{"compound": "MgHg2Te3", "space_group": "Cc, No. 9", "system": "(010) surface, top layer MgHgTe2, then Hg2Te2, from the bulk band edges", "method": "r2SCAN+rVV10", "surface electron affinity (EA) [eV]": 4.65}
{"compound": "Cu2HgSiTe2Se2", "space_group": "C2, No. 5", "system": "(001) surface, top layer a half-occupied layer of Hg, then Te, from the bulk band edges", "method": "HSE06", "surface electron affinity (EA) [eV]": 4.22}
{"compound": "Ba4IrO6", "space_group": "R-3c", "system": "(10-11) surface, ending in O over 2 Ba, from the bulk band edges", "method": "r²SCAN", "surface electron affinity (EA) [eV]": 1.46}
{"compound": "Mg2TaN3", "space_group": "Cmc21, No. 36", "system": "(100) surface, top layer Mg, then N, from the bulk band edges", "method": "HSE06", "surface electron affinity (EA) [eV]": 1.28}
{"compound": "MnAlCrO4", "space_group": "Imma, No. 74", "system": "(001) surface, top layer a half-occupied layer of Mn, then 2 O and 2 Cr, from the bulk band edges", "method": "HSE06", "surface electron affinity (EA) [eV]": 1.34}
{"compound": "Li2La2Ti3O10", "space_group": "I4/mmm", "system": "(101) surface, ending in half a plane of O over La, from the bulk band edges", "method": "r²SCAN", "surface electron affinity (EA) [eV]": 3.10}
{"compound": "Ba2Mn2OSe2F2", "space_group": "I4/mmm, No. 139", "system": "(101) surface, top layer a half-occupied layer of Se, then F, from the bulk band edges", "method": "r²SCAN", "surface electron affinity (EA) [eV]": 2.52}
{"compound": "alpha-calcium hydride", "system": "(001) surface, top layer H, then Ca, from the bulk band edges", "method": "HSE06", "surface electron affinity (EA) [eV]": 1.11}
{"compound": "scheelite-type lutetium orthovanadate", "space_group": "I41/a, No. 88", "system": "(112) surface, top layer O, then 2 O, from the bulk band edges", "method": "HSE06", "surface electron affinity (EA) [eV]": 4.30}
{"compound": "SrTiF6 (strontium hexafluorotitanate)", "space_group": "Fm-3m, No. 225", "system": "(110) surface, film 9.1 angstroms in thickness", "method": "optB88-vdW", "surface electron affinity (EA) [eV]": 5.03}
{"compound": "Cd2GeSiP4", "space_group": "I-4, No. 82", "system": "(101) surface, top layer a half-occupied layer of P, then Cd, from the bulk band edges", "method": "r²SCAN", "surface electron affinity (EA) [eV]": 3.36}
{"compound": "AgPtTeO6", "space_group": "C2/c, No. 15", "system": "(001) surface, top layer a half-occupied layer of Ag, then 3 O, from the bulk band edges", "method": "r²SCAN", "surface electron affinity (EA) [eV]": 6.30}
{"compound": "Ag2InSbS4", "space_group": "Pmn21", "system": "(100) surface, ending in Ag over S, from the bulk band edges", "method": "r2SCAN+rVV10", "surface electron affinity (EA) [eV]": 5.34}
{"compound": "Ruddlesden–Popper KLaTiO4", "system": "(001) surface, top layer K, then O, from the bulk band edges", "method": "HSE06", "surface electron affinity (EA) [eV]": 0.59}
{"compound": "Sr2BiGaO6", "space_group": "I4/m, No. 87", "system": "(001) surface, top layer Sr2O2, then BiGaO4, from the bulk band edges", "method": "HSE06", "surface electron affinity (EA) [eV]": 3.20}
{"compound": "BaY2PtO5", "space_group": "P4/mbm", "system": "(100) surface, ending in Y over 2 O, from the bulk band edges", "method": "HSE06", "surface electron affinity (EA) [eV]": 0.33}